Simulation summary

We ran r2SCAN+rVV10 on SrAgBiTe₃ (P2₁/m) and found that its elastic stiffness constant C46 is -0.7 GPa.
When Ta₄BS₅ (C2/m) is calculated with DFT (r2SCAN), the elastic stiffness constant C11 is 175 GPa, the elastic stiffness constant C12 is 30.6 GPa, the elastic stiffness constant C13 is 26.6 GPa, the elastic stiffness constant C22 is 263 GPa, the elastic stiffness constant C23 is 65.2 GPa and the elastic stiffness constant C33 is 182 GPa.
When C₁₀H₁₂N₈S₂Zn (C2/c) is calculated with r2SCAN+rVV10, the elastic stiffness constant C44 is 7.3 GPa, the elastic stiffness constant C55 is 6.8 GPa, the elastic stiffness constant C66 is 4.7 GPa, the elastic stiffness constant C15 is -2.2 GPa, the elastic stiffness constant C25 is -2.6 GPa and the elastic stiffness constant C35 is -1.5 GPa.
We ran DFT (r2SCAN) on Hf₂Pd₉Te (P4/mmm) and found that its elastic stiffness constant C11 is 234 GPa, its elastic stiffness constant C12 is 142 GPa, its elastic stiffness constant C13 is 120 GPa, its elastic stiffness constant C33 is 216 GPa, its elastic stiffness constant C44 is 39.0 GPa and its elastic stiffness constant C66 is 92.0 GPa.
When BaIn₂P₂ (P6₃/mmc) is calculated with r2SCAN+rVV10, the elastic stiffness constant C11 is 101 GPa, the elastic stiffness constant C12 is 31.5 GPa, the elastic stiffness constant C13 is 31.5 GPa, the elastic stiffness constant C33 is 109 GPa and the elastic stiffness constant C44 is 34.0 GPa.
We ran DFT (r2SCAN) on RuP2O7 (P-1) and found that its elastic stiffness constant C11 is 166 GPa, its elastic stiffness constant C12 is 51.7 GPa, its elastic stiffness constant C13 is 59.5 GPa, its elastic stiffness constant C22 is 104 GPa, its elastic stiffness constant C23 is 67.7 GPa and its elastic stiffness constant C33 is 115 GPa.
When Zn₆Ga₅Al (C2/m) is calculated with DFT (r2SCAN), the elastic stiffness constant C11 is 84.4 GPa, the elastic stiffness constant C12 is 60.7 GPa, the elastic stiffness constant C13 is 59.0 GPa, the elastic stiffness constant C22 is 87.8 GPa, the elastic stiffness constant C23 is 60.2 GPa and the elastic stiffness constant C33 is 165 GPa.
We ran DFT (r2SCAN) on LaYO₂ (R3̄m) and found that its elastic stiffness constant C11 is 143 GPa, its elastic stiffness constant C12 is 63.0 GPa, its elastic stiffness constant C13 is 70.4 GPa, its elastic stiffness constant C33 is 218 GPa, its elastic stiffness constant C44 is 41.8 GPa and its elastic stiffness constant C14 is -11.3 GPa.
We ran DFT (r2SCAN) on Ca₂Co₂GaC (Immm) and found that its elastic stiffness constant C44 is 14.0 GPa, its elastic stiffness constant C55 is 28.5 GPa and its elastic stiffness constant C66 is 48.8 GPa.
When CuNi3O4 (Cmmm) is calculated with r2SCAN+U, the elastic stiffness constant C44 is 74.6 GPa, the elastic stiffness constant C55 is 121 GPa and the elastic stiffness constant C66 is 75.5 GPa.
We ran DFT (r2SCAN) on Zr₃Ni₄Bi₂Sb₂ (I4̄2m) and found that its elastic stiffness constant C11 is 207 GPa, its elastic stiffness constant C12 is 64.8 GPa, its elastic stiffness constant C13 is 65.2 GPa, its elastic stiffness constant C33 is 201 GPa, its elastic stiffness constant C44 is 58.2 GPa and its elastic stiffness constant C66 is 62.0 GPa.
When BaSb₂P (C2/m) is calculated with r2SCAN+rVV10, the elastic stiffness constant C46 is -7.3 GPa.
When Na₂B₂S₅ (Pnma) is calculated with DFT (r2SCAN), the elastic stiffness constant C44 is 3.3 GPa, the elastic stiffness constant C55 is 17.1 GPa and the elastic stiffness constant C66 is 3.0 GPa.
When ScIn₈ (I4/mmm) is calculated with DFT (r2SCAN) (remark: elastically unstable), the elastic stiffness constant C11 is 14.3 GPa, the elastic stiffness constant C12 is 87.9 GPa, the elastic stiffness constant C13 is 45.9 GPa, the elastic stiffness constant C33 is 57.3 GPa, the elastic stiffness constant C44 is -12.7 GPa and the elastic stiffness constant C66 is -5.4 GPa.
When SrCaAg2 (Pmma) is calculated with DFT (r2SCAN), the elastic stiffness constant C44 is 15.3 GPa, the elastic stiffness constant C55 is 20.4 GPa and the elastic stiffness constant C66 is 19.6 GPa.
When La₅Pt₂As (I4/mcm) is calculated with DFT (r2SCAN), the elastic stiffness constant C11 is 81.1 GPa, the elastic stiffness constant C12 is 56.6 GPa, the elastic stiffness constant C13 is 43.1 GPa, the elastic stiffness constant C33 is 68.9 GPa, the elastic stiffness constant C44 is 18.0 GPa and the elastic stiffness constant C66 is 20.6 GPa.
We ran DFT (r2SCAN) on LaTiIr (P4/nmm) and found that its elastic stiffness constant C11 is 145 GPa, its elastic stiffness constant C12 is 84.5 GPa, its elastic stiffness constant C13 is 85.3 GPa, its elastic stiffness constant C33 is 122 GPa, its elastic stiffness constant C44 is 9.3 GPa and its elastic stiffness constant C66 is 28.3 GPa.